First-principles data

According to r2SCAN, barium nickel boride (Ba$_{3}$Ni$_{7}$B$_{2}$) (space group R$\bar{3}$m, rhombohedral) has an abs. cross section per particle volume (small sphere in water, 400–700 nm) of 15 μm²/μm³ and an abs. cross section per particle volume (small sphere in water, 700–1350 nm) of 5.7 μm²/μm³.

At the HSE06 level, UTl2I4F2 (space group #12) shows a maximum absolute local magnetic moment on U (atomic-sphere integration) of 1.56 μB.